Simulation summary

| compound | space group | system | method | result |
|---|---|---|---|---|
| YPd2Sn | P21/m | - | r²SCAN | mean Bader basin volume (Y) 14.4 Å³; mean Bader basin volume (Pd) 21.2 Å³; mean Bader basin volume (Sn) 21.5 Å³ |
| Ta2RhTe6 | C2/m | - | PBEsol+DMFT | largest lasting moment of a d shell in the paramagnet 0.027 μB; largest instantaneous moment of a d shell 1.142 μB; mass enhancement of the quasiparticles 1.011 |
| Sc6Rh2Pd | Fmmm | - | r²SCAN | plasma frequency 3.53 eV; rms Fermi velocity 4.23 ×10⁵ m/s; resistivity times mean free path 18.6 ×10⁻¹⁶ Ω m²; lowest plasma frequency 2.73 eV; highest plasma frequency 3.93 eV; resistivity times mean free path along best axis 16.1 ×10⁻¹⁶ Ω m² |
| AgZn2InS4 | I-42m | Zn on Ag's site | HSE06 | transition level above valence band (+1/0) 2.15 eV; transition level below conduction band (+1/0) 0.03 eV |